1. pyrargyrite silver thioantimonite (R3c, No. 161): hybrid DFT (HSE06) calculated band gap 1.46 eV [lab value: band gap = 1.77 eV (single crystal, thermal gap from intrinsic conductivity, conductivity vs temperature)]
2. AuBr4CoSe2 (Fdd2, No. 43): r²SCAN+rVV10 density 5.92 g/cm^3, formation energy ΔEcp relative to the most competing phases 63 meV atom⁻¹, cohesive energy of the solid 2.78 eV atom⁻¹